We ran r2SCAN on ScAsO3 (#15) and found that its mean phonon frequency (Sc) is 267 cm-1, its mean phonon frequency (As) is 231 cm-1 and its mean phonon frequency (O) is 428 cm-1. When MgInAlF6 (#149) is calculated with HSE06, the calculated band gap is 4.95 eV. We ran r²SCAN+SOC on Ni4IrCu4 (#139) and found that its magnetic anisotropy constant is 12.8 MJ/m³, its magnetic anisotropy energy is 1.6 meV per magnetic atom, its magnetic anisotropy field is 110 T, its magnetic hardness parameter is 13.84, its bound on the energy product is 17 kJ/m³ and its spin magnetisation is 0.29 T. When the (107) surface of Rh5Pt2 (I4/mmm) is calculated with r2SCAN, the work function is 5.31 eV. We ran r2SCAN on Zr2Ti3Ru (#166) and found that its plasma frequency is 2.75 eV, its rms Fermi velocity is 2.22 ×10⁵ m/s, its resistivity times mean free path is 15.7 ×10⁻¹⁶ Ω m², its lowest plasma frequency is 2.59 eV, its highest plasma frequency is 3.05 eV and its resistivity times mean free path along best axis is 12.7 ×10⁻¹⁶ Ω m². When MgNi4As2 (#136) is calculated with r2SCAN, the interband ε2 (3 eV) is 13 and the interband ε2 (5 eV) is 6.5. We ran r²SCAN+rVV10 on ordered MgSe0.2S0.8 (#166) and found that its shear modulus is 56 GPa and its Young's modulus is 136 GPa. We ran PBEsol on ZnInSbSe (R3m) and found that its energy of formation is -0.24 eV/atom. We ran MACE-MPA-0 (machine-learned potential) on LaCu2In3 (P6/mmm) and found that its energy of formation is -0.23 eV/atom. We ran r2SCAN on Ta2FeCo9 (#123) and found that its reflectance (450 nm) is 61 %, its reflectance (550 nm) is 61 %, its reflectance (633 nm) is 63 % and its reflectance (650 nm) is 62 %. When Rb2WS4 (#62) is calculated with r²SCAN+rVV10, the highest phonon frequency is 499 cm-1, the highest longitudinal phonon frequency at gamma is 499 cm-1, the mean phonon frequency is 174 cm-1, the Debye temperature of the mean phonon frequency is 334 K, the widest phonon gap is 259 cm-1 and the zero point energy is 32.4 meV/atom. When Cu3Mg3(AsO4)4 (P21/c) is calculated with r2SCAN, the effective density of valence states at 300 K is 6.5e+20 per cm³, the distance to the next valence band of its spin is 0.00 eV and the distance to the valence top of the other spin is 0.32 eV.